## BeCdSn₂P₄ (I-4)
DFT-r2SCAN results
16 component of the elastic stiffness tensor in Voigt notation: 0.1 GPa

## Cs₂SnSeS₂ (C2/m)
r²SCAN+rVV10 results
44 component of the elastic stiffness tensor in Voigt notation: 3.2 GPa
55 component of the elastic stiffness tensor in Voigt notation: 11.1 GPa
66 component of the elastic stiffness tensor in Voigt notation: 2.5 GPa
15 component of the elastic stiffness tensor in Voigt notation: 6.2 GPa
25 component of the elastic stiffness tensor in Voigt notation: 0.0 GPa
35 component of the elastic stiffness tensor in Voigt notation: -3.4 GPa

## Ti₅ZnAl₂ (I4/mmm)
DFT-r2SCAN results
11 component of the elastic stiffness tensor in Voigt notation: 169 GPa
12 component of the elastic stiffness tensor in Voigt notation: 58.7 GPa
13 component of the elastic stiffness tensor in Voigt notation: 75.7 GPa
33 component of the elastic stiffness tensor in Voigt notation: 92.4 GPa
44 component of the elastic stiffness tensor in Voigt notation: 96.0 GPa
66 component of the elastic stiffness tensor in Voigt notation: 78.5 GPa

## Ba₃Mg₄Ge₄ (Immm)
DFT-r2SCAN results
11 component of the elastic stiffness tensor in Voigt notation: 84.2 GPa
12 component of the elastic stiffness tensor in Voigt notation: 30.3 GPa
13 component of the elastic stiffness tensor in Voigt notation: 22.3 GPa
22 component of the elastic stiffness tensor in Voigt notation: 78.5 GPa
23 component of the elastic stiffness tensor in Voigt notation: 12.1 GPa
33 component of the elastic stiffness tensor in Voigt notation: 103 GPa

## Ca₅Cu₂Cd (I4/mcm)
DFT-r2SCAN results
11 component of the elastic stiffness tensor in Voigt notation: 46.9 GPa
12 component of the elastic stiffness tensor in Voigt notation: 25.1 GPa
13 component of the elastic stiffness tensor in Voigt notation: 22.7 GPa
33 component of the elastic stiffness tensor in Voigt notation: 43.0 GPa
44 component of the elastic stiffness tensor in Voigt notation: 17.2 GPa
66 component of the elastic stiffness tensor in Voigt notation: 18.2 GPa

## C15H24N2O4 (P1)
r²SCAN+rVV10 results
45 component of the elastic stiffness tensor in Voigt notation: 3.6 GPa
46 component of the elastic stiffness tensor in Voigt notation: -0.4 GPa
56 component of the elastic stiffness tensor in Voigt notation: -0.1 GPa

## AgP₂ (P2₁/c)
DFT-r2SCAN results
11 component of the elastic stiffness tensor in Voigt notation: 116 GPa
12 component of the elastic stiffness tensor in Voigt notation: 53.8 GPa
13 component of the elastic stiffness tensor in Voigt notation: 60.2 GPa
22 component of the elastic stiffness tensor in Voigt notation: 111 GPa
23 component of the elastic stiffness tensor in Voigt notation: 48.6 GPa
33 component of the elastic stiffness tensor in Voigt notation: 106 GPa

## TiPd₅Al₂ (I4/mmm)
DFT-r2SCAN results
11 component of the elastic stiffness tensor in Voigt notation: 237 GPa
12 component of the elastic stiffness tensor in Voigt notation: 138 GPa
13 component of the elastic stiffness tensor in Voigt notation: 168 GPa
33 component of the elastic stiffness tensor in Voigt notation: 219 GPa
44 component of the elastic stiffness tensor in Voigt notation: 107 GPa
66 component of the elastic stiffness tensor in Voigt notation: 97.9 GPa

## La₂Ni₂Au (Cmmm)
DFT-r2SCAN results
11 component of the elastic stiffness tensor in Voigt notation: 107 GPa
12 component of the elastic stiffness tensor in Voigt notation: 65.8 GPa
13 component of the elastic stiffness tensor in Voigt notation: 64.0 GPa
22 component of the elastic stiffness tensor in Voigt notation: 122 GPa
23 component of the elastic stiffness tensor in Voigt notation: 55.2 GPa
33 component of the elastic stiffness tensor in Voigt notation: 114 GPa

## MnIrAsO₆ (P-31c)
r²SCAN+U results
11 component of the elastic stiffness tensor in Voigt notation: 320 GPa
12 component of the elastic stiffness tensor in Voigt notation: 140 GPa
13 component of the elastic stiffness tensor in Voigt notation: 61.4 GPa
33 component of the elastic stiffness tensor in Voigt notation: 138 GPa
44 component of the elastic stiffness tensor in Voigt notation: 53.5 GPa
15 component of the elastic stiffness tensor in Voigt notation: -5.7 GPa

## K₂GeSe₃ (P-1)
r²SCAN+rVV10 results
24 component of the elastic stiffness tensor in Voigt notation: 7.5 GPa
25 component of the elastic stiffness tensor in Voigt notation: 0.1 GPa
26 component of the elastic stiffness tensor in Voigt notation: 0.7 GPa
34 component of the elastic stiffness tensor in Voigt notation: -0.9 GPa
35 component of the elastic stiffness tensor in Voigt notation: 1.3 GPa
36 component of the elastic stiffness tensor in Voigt notation: 0.3 GPa

## ScMgAuZn (F-43m)
DFT-r2SCAN results
11 component of the elastic stiffness tensor in Voigt notation: 115 GPa
12 component of the elastic stiffness tensor in Voigt notation: 78.1 GPa
44 component of the elastic stiffness tensor in Voigt notation: 63.5 GPa